Computed values

Calculations on mobile holes (h⁺) in monoclinic Cu2ZrS3 (space group C2/m, monoclinic) with r2SCAN with spin–orbit coupling (remark: The undoped crystal's own electrons and holes change the coefficient by 10 μV/K or more up to 10¹⁸ per cm³ at 600 K and up to 10¹⁹ at 900 K, and the second set's often at heavier doping and lower temperature too. Those values, of which some even have their sign reversed, hang on the gap, and on giving electrons and holes the same relaxation time. r2SCAN usually makes a gap too narrow) yield a Seebeck coefficient at 600 K and a carrier concentration of 1e+18 cm⁻³ of 548 uV/K, a Seebeck coefficient at 600 K and a carrier concentration of 1e+19 cm⁻³ of 532 uV/K, a Seebeck coefficient at 600 K and a carrier concentration of 1e+20 cm⁻³ of 338 uV/K and a Seebeck coefficient at 600 K and a carrier concentration of 1e+21 cm⁻³ of 158 uV/K.

With HSE06 with spin–orbit coupling, we obtain for mobile holes (h⁺) in monoclinic Li2HfO3 (space group C2/c, monoclinic) a Seebeck coefficient at 600 K and a carrier concentration of 1e+18 cm⁻³ of 754 uV/K, a Seebeck coefficient at 600 K and a carrier concentration of 1e+19 cm⁻³ of 556 uV/K, a Seebeck coefficient at 600 K and a carrier concentration of 1e+20 cm⁻³ of 364 uV/K and a Seebeck coefficient at 600 K and a carrier concentration of 1e+21 cm⁻³ of 201 uV/K.

With r2SCAN with spin–orbit coupling, we obtain for mobile holes (h⁺) in orthorhombic AgGaTeSe (space group I2_12_12_1, orthorhombic) (remark: The undoped crystal's own electrons and holes change the coefficient by 10 μV/K or more up to 10¹⁸ per cm³ at 900 K, and the second set's often at heavier doping and lower temperature too. Those values hang on the gap, and on giving electrons and holes the same relaxation time. r2SCAN usually makes a gap too narrow. HSE06 gives these bands a gap of 1.18 eV) a Seebeck coefficient at 600 K and a carrier concentration of 1e+18 cm⁻³ of 572 uV/K, a Seebeck coefficient at 600 K and a carrier concentration of 1e+19 cm⁻³ of 379 uV/K, a Seebeck coefficient at 600 K and a carrier concentration of 1e+20 cm⁻³ of 207 uV/K and a Seebeck coefficient at 600 K and a carrier concentration of 1e+21 cm⁻³ of 87 uV/K.

With HSE06 with spin–orbit coupling, we obtain for conduction electrons in orthorhombic RuSbP (space group Pmn2_1, orthorhombic) a Seebeck coefficient at 600 K and a carrier concentration of 1e+18 cm⁻³ of -537 uV/K, a Seebeck coefficient at 600 K and a carrier concentration of 1e+19 cm⁻³ of -401 uV/K, a Seebeck coefficient at 600 K and a carrier concentration of 1e+20 cm⁻³ of -217 uV/K and a Seebeck coefficient at 600 K and a carrier concentration of 1e+21 cm⁻³ of -78 uV/K.

Calculations on conduction electrons in orthorhombic Mg3V2O8 (space group Cmce, orthorhombic) with r2SCAN with spin–orbit coupling (remark: The electrons are so heavy that they may hop rather than move in bands, which the calculation assumes) yield a Seebeck coefficient at 600 K and a carrier concentration of 1e+18 cm⁻³ of -828 uV/K, a Seebeck coefficient at 600 K and a carrier concentration of 1e+19 cm⁻³ of -630 uV/K, a Seebeck coefficient at 600 K and a carrier concentration of 1e+20 cm⁻³ of -432 uV/K and a Seebeck coefficient at 600 K and a carrier concentration of 1e+21 cm⁻³ of -236 uV/K.

With HSE06 with spin–orbit coupling, we obtain for conduction electrons in trigonal Ba3SrSn2O6 (space group P-3m1, trigonal) a Seebeck coefficient at 600 K and a carrier concentration of 1e+18 cm⁻³ of -603 uV/K, a Seebeck coefficient at 600 K and a carrier concentration of 1e+19 cm⁻³ of -406 uV/K, a Seebeck coefficient at 600 K and a carrier concentration of 1e+20 cm⁻³ of -220 uV/K and a Seebeck coefficient at 600 K and a carrier concentration of 1e+21 cm⁻³ of -104 uV/K.

Calculations on holes in PbBrCl (space group Pnma) with HSE06 with spin–orbit coupling yield a Seebeck coefficient at 600 K and a carrier concentration of 1e+18 cm⁻³ of 730 uV/K, a Seebeck coefficient at 600 K and a carrier concentration of 1e+19 cm⁻³ of 532 uV/K, a Seebeck coefficient at 600 K and a carrier concentration of 1e+20 cm⁻³ of 336 uV/K and a Seebeck coefficient at 600 K and a carrier concentration of 1e+21 cm⁻³ of 155 uV/K.

With r2SCAN with spin–orbit coupling, we obtain for conduction electrons in monoclinic SnWO4 (space group P2_1/c, monoclinic) a Seebeck coefficient at 600 K and a carrier concentration of 1e+18 cm⁻³ of -756 uV/K, a Seebeck coefficient at 600 K and a carrier concentration of 1e+19 cm⁻³ of -558 uV/K, a Seebeck coefficient at 600 K and a carrier concentration of 1e+20 cm⁻³ of -360 uV/K and a Seebeck coefficient at 600 K and a carrier concentration of 1e+21 cm⁻³ of -168 uV/K.

Calculations on electrons in CaAu2F12 (space group P-4m2) with r2SCAN with spin–orbit coupling yield a Seebeck coefficient at 600 K and a carrier concentration of 1e+18 cm⁻³ of -709 uV/K, a Seebeck coefficient at 600 K and a carrier concentration of 1e+19 cm⁻³ of -511 uV/K, a Seebeck coefficient at 600 K and a carrier concentration of 1e+20 cm⁻³ of -317 uV/K and a Seebeck coefficient at 600 K and a carrier concentration of 1e+21 cm⁻³ of -145 uV/K.

Calculations on mobile holes (h⁺) in tetragonal ZnNi(CN)4 (space group P4_2/mcm, tetragonal) with HSE06 with spin–orbit coupling (remark: The holes are so heavy that they may hop rather than move in bands, which the calculation assumes) yield a Seebeck coefficient at 600 K and a carrier concentration of 1e+18 cm⁻³ of 812 uV/K, a Seebeck coefficient at 600 K and a carrier concentration of 1e+19 cm⁻³ of 613 uV/K, a Seebeck coefficient at 600 K and a carrier concentration of 1e+20 cm⁻³ of 414 uV/K and a Seebeck coefficient at 600 K and a carrier concentration of 1e+21 cm⁻³ of 209 uV/K.

Calculations on conduction electrons in rhombohedral Ba2LuBiO6 (space group R-3, rhombohedral) with HSE06 with spin–orbit coupling yield a Seebeck coefficient at 600 K and a carrier concentration of 1e+18 cm⁻³ of -461 uV/K, a Seebeck coefficient at 600 K and a carrier concentration of 1e+19 cm⁻³ of -268 uV/K, a Seebeck coefficient at 600 K and a carrier concentration of 1e+20 cm⁻³ of -117 uV/K and a Seebeck coefficient at 600 K and a carrier concentration of 1e+21 cm⁻³ of -68 uV/K.

With r2SCAN with spin–orbit coupling, we obtain for conduction electrons in monoclinic TiGeO4 (space group P2_1/c, monoclinic) a Seebeck coefficient at 600 K and a carrier concentration of 1e+18 cm⁻³ of -662 uV/K, a Seebeck coefficient at 600 K and a carrier concentration of 1e+19 cm⁻³ of -465 uV/K, a Seebeck coefficient at 600 K and a carrier concentration of 1e+20 cm⁻³ of -274 uV/K and a Seebeck coefficient at 600 K and a carrier concentration of 1e+21 cm⁻³ of -128 uV/K.

With r2SCAN with spin–orbit coupling, we obtain for holes in ZnSiAsP (space group Cc) a Seebeck coefficient at 600 K and a carrier concentration of 1e+18 cm⁻³ of 564 uV/K, a Seebeck coefficient at 600 K and a carrier concentration of 1e+19 cm⁻³ of 372 uV/K, a Seebeck coefficient at 600 K and a carrier concentration of 1e+20 cm⁻³ of 209 uV/K and a Seebeck coefficient at 600 K and a carrier concentration of 1e+21 cm⁻³ of 94 uV/K.

With HSE06 with spin–orbit coupling, we obtain for mobile holes (h⁺) in tetragonal Ag2SiP2 (space group I-42d, tetragonal) a Seebeck coefficient at 600 K and a carrier concentration of 1e+18 cm⁻³ of 425 uV/K, a Seebeck coefficient at 600 K and a carrier concentration of 1e+19 cm⁻³ of 237 uV/K and a Seebeck coefficient at 600 K and a carrier concentration of 1e+20 cm⁻³ of 97 uV/K.

Calculations on electrons in Hg2SnSe4 (space group I-4) with r2SCAN with spin–orbit coupling (remark: The undoped crystal's own electrons and holes change the coefficient by 10 μV/K or more up to 10¹⁸ per cm³ at 900 K, and the second set's often at heavier doping and lower temperature too. Those values hang on the gap, and on giving electrons and holes the same relaxation time. r2SCAN usually makes a gap too narrow. HSE06 gives these bands a gap of 0.91 eV) yield a Seebeck coefficient at 600 K and a carrier concentration of 1e+18 cm⁻³ of -274 uV/K and a Seebeck coefficient at 600 K and a carrier concentration of 1e+19 cm⁻³ of -117 uV/K.

With r2SCAN with spin–orbit coupling, we obtain for mobile holes (h⁺) in leiteite (ZnAs2O4) a Seebeck coefficient at 600 K and a carrier concentration of 1e+18 cm⁻³ of 773 uV/K, a Seebeck coefficient at 600 K and a carrier concentration of 1e+19 cm⁻³ of 575 uV/K, a Seebeck coefficient at 600 K and a carrier concentration of 1e+20 cm⁻³ of 377 uV/K and a Seebeck coefficient at 600 K and a carrier concentration of 1e+21 cm⁻³ of 181 uV/K.